DFT results

Calculations on SrMg2As2 (No. 164) with r2SCAN+rVV10 yield a formation energy relative to the convex hull of 0.0 meV per atom, a crystal binding energy relative to isolated atoms of 3.50 eV/atom and a D_calc of 3.83 g/cc.
Calculations on LiTlI4 (No. 82) with r2SCAN+rVV10 yield a ⟨q_Bader⟩(Li) of 0.89 e, a ⟨q_Bader⟩(Tl) of 0.78 e and a ⟨q_Bader⟩(I) of -0.42 e.